Simulation summary

monoclinic Ba₈V₇O₂₂ (C2/m, no. 12) | r2SCAN+U | magnetic moment per formula unit 7.00 μB
LiYRh4 (F-43m) | DFT-r2SCAN (remark: the magnetic order is undecided) | magnetic moment per formula unit 0.47 μB
Cs2GeTe3 (C2/m) | DFT-r2SCAN | total magnetic moment per formula unit 0.00 μB
monoclinic HfWO₄ (P2/c, no. 13) | DFT-r2SCAN | magnetic moment 0.00 μB/formula unit
RaBe2As2 (P-3m1) | DFT-r2SCAN | net moment 0.00 μB/formula unit
triclinic CrSb₂F₁₂ (P1̄, no. 2) | DFT-HSE06 | total spin moment 4.00 μB/formula unit
triclinic AlTi₃O₈ (P1̄, no. 2) | r2SCAN+U (remark: the magnetic order is undecided) | total spin moment per formula unit 1.00 μB
rhombohedral CoPt₂Cu (R3̄m, no. 166) | DFT (LDA) | total spin moment per formula unit 2.25 μB
monoclinic Nb₂Te₂S (P2₁/m, no. 11) | DFT-r2SCAN | magnetic moment 0.00 μB per formula unit
tetragonal Ta₂MnB₂ (P4/mbm, no. 127) | DFT-r2SCAN | magnetic moment 0.00 μB/formula unit
trigonal Ge₃Te₂Se (P3̄m1, no. 164) | r2SCAN+rVV10 | net magnetisation per formula unit 0.00 Bohr magnetons
orthorhombic VAlF₅ (Immm, no. 71) | HSEsol | magnetic moment 3.00 μB per formula unit
Pt5AlP (P4/mmm) | DFT-r2SCAN | net magnetic moment 0.00 μB per formula unit
triclinic Cu₂Mg₃Ni₂O₈ (P1̄, no. 2) | DFT-r2SCAN | total magnetic moment 0.00 μB per formula unit
Sc3SnB (Pm-3m) | r2SCAN+rVV10 | total spin moment 0.00 μB/formula unit
tetragonal CuMgNiCoSe₄ (P4/nmm, no. 129) | r2SCAN+rVV10 | total magnetic moment per formula unit 0.00 μB